When RbMnPO$_4$ in P2$_1$ is calculated with r2SCAN+U, the electron density of states mass is 0.50 m_e, the effective density of conduction states at 300 K is 8.9e+18 per cm³, the distance to the next conduction band of its spin is 1.37 eV, the hole mass is 4.9 m_e, the hole density of states mass is 9.2 m_e and the effective density of valence states at 300 K is 7e+20 per cm³.
When NaPrTe$_2$ in Fd$\bar{3}$m is calculated with r2SCAN+rVV10, the electron density of states mass is 0.65 m_e, the effective density of conduction states at 300 K is 1.3e+19 per cm³, the distance to the next conduction band is 0.00 eV, the hole mass is 0.79 m_e, the hole density of states mass is 1.8 m_e and the effective density of valence states at 300 K is 6.1e+19 per cm³.
We ran r2SCAN+rVV10 on Y$_2$GeAt$_2$ in R$\bar{3}$m and found that its electron density of states mass is 1.8 m_e, its effective density of conduction states at 300 K is 6.2e+19 per cm³, its distance to the next conduction band is 2.36 eV, its hole mass is 0.74 m_e, its hole density of states mass is 1.5 m_e and its effective density of valence states at 300 K is 4.7e+19 per cm³.
We ran r2SCAN+U on SrCr$_2$PaO$_8$ in I$\bar{4}$m2 and found that its electron density of states mass is 4.0 m_e, its effective density of conduction states at 300 K is 2e+20 per cm³, its distance to the next conduction band of its spin is 1.09 eV, its distance to the conduction bottom of the other spin is 0.75 eV, its hole mass is 3.9 m_e and its hole density of states mass is 2.6 m_e.